Task: estimate the DFT (r2SCAN) result for Hf3ZrC2 (R-3m).
Answer: compression modulus 137 GPa

Q: What does r2SCAN+rVV10 give for C9H6N3O7Tb (P-1)?
A: The compression modulus is 31 GPa.

Task: estimate the r2SCAN+U+rVV10 result for CuCrF₈ (Cmcm, #63).
Answer: compression modulus 23 GPa

Q: What does DFT (r2SCAN) give for CoInGa₂ (Cmcm, #63)?
A: The compression modulus is 102 GPa.

Q: What does r2SCAN+rVV10 give for CaFe₄(AsO₄)₂(SO₄)₄ (Fddd, #70)?
A: The compression modulus is 88 GPa.

Q: What does DFT (r2SCAN) give for CeRh₃B₂ (P6/mmm, #191)?
A: The compression modulus is 220 GPa.

Task: estimate the DFT (r2SCAN) result for LiPd₃In₄ (Im3̄m, #229).
Answer: compression modulus 106 GPa

Task: estimate the AM05 result for Na2AgCl3 (I4/mmm).
Answer: compression modulus 28 GPa

Q: What does hybrid DFT (HSE06) give for MoRhCu (Imm2, #44)?
A: The compression modulus is 253 GPa.

Q: What does DFT (r2SCAN) give for RbLiHfF6 (P-31c)?
A: The compression modulus is 27 GPa.

Task: estimate the hybrid DFT (HSE06) result for Ti₂CoAl₅ (C2/m, #12).
Answer: compression modulus 123 GPa

Q: What does DFT (r2SCAN) give for Y₃GeN₂ (P6₃/mmc, #194)?
A: The compression modulus is 125 GPa.

Q: What does DFT (r2SCAN) give for Mn₄FeGe₃ (P3̄1m, #162)?
A: The compression modulus is 108 GPa.

Q: What does SevenNet-0 (machine-learned potential) give for Zn₄OTe₂S (P4̄2m, #111)?
A: The compression modulus is 59 GPa.

Q: What does r2SCAN+rVV10 give for Sr₃GaP₃ (Cmce, #64)?
A: The compression modulus is 53 GPa.

Task: estimate the DFT (PBEsol) result for Li₂MgGeS₂Se₂ (C2, #5).
Answer: compression modulus 40 GPa

Task: estimate the DFT (r2SCAN) result for AgGaGeO₄ (I4̄, #82).
Answer: compression modulus 76 GPa

Q: What does DFT (r2SCAN) give for HfTaCu (P4/nmm)?
A: The compression modulus is 152 GPa.

Task: estimate the r2SCAN+rVV10 result for B₁₃As₃ (P1, #1).
Answer: compression modulus 173 GPa

Q: What does DFT (r2SCAN) give for CoAs2 (Pnnm)?
A: The compression modulus is 140 GPa.

Task: estimate the DFT (r2SCAN) result for L21 Mn₂CoAl.
Answer: compression modulus 129 GPa

Task: estimate the DFT (r2SCAN) result for Ti₅WMn₄ (P4/mmm, #123) (at p = 4 GPa).
Answer: compression modulus 211 GPa

Task: estimate the DFT (r2SCAN) result for TiTaMnFe (F4̄3m, #216).
Answer: compression modulus 230 GPa

Task: estimate the DFT (r2SCAN) result for InNbO₄ (P2/c, #13).
Answer: compression modulus 182 GPa
In experiments on it, the bulk modulus is 179 GPa (wolframite).

Task: estimate the DFT (r2SCAN) result for BiAuO₂ (P2₁/m, #11).
Answer: compression modulus 62 GPa

Task: estimate the DFT (r2SCAN) result for LaBi3Te6 (R3m).
Answer: compression modulus 20 GPa

Task: estimate the r2SCAN+rVV10 result for BaAg2SnSeS3 (P1).
Answer: compression modulus 41 GPa

Q: What does r2SCAN+U give for Rb₂Nb₆VCl₁₈ (R3̄, #148)?
A: The compression modulus is 29 GPa.

Q: What does r2SCAN+rVV10 give for Ga₄SnSb₂Te (I4̄, #82)?
A: The compression modulus is 51 GPa.

Q: What does DFT (r2SCAN) give for CoPt₄ (I4/m, #87)?
A: The compression modulus is 242 GPa.

Q: What does r2SCAN+rVV10 give for In₅SnSb₃Te (P1, #1)?
A: The compression modulus is 43 GPa.

Q: What does r2SCAN+U give for BaMgCrF₇ (P2₁/c, #14)?
A: The compression modulus is 64 GPa.